formula	space group	case	method	d ln ρ_e-ph/dT at room temperature (r2SCAN, SOC-corrected where applicable) [% per K]
Ta8Ir intermetallic	I4/mmm	-	Ziman's formula (on r2SCAN's electron-phonon coupling, with PBEsol's spin-orbit correction)	0.352
Sc3SnSb2	Cmcm	spin-orbit: if heavy	Ziman's formula (on r2SCAN's electron-phonon coupling, with PBEsol's spin-orbit correction)	0.358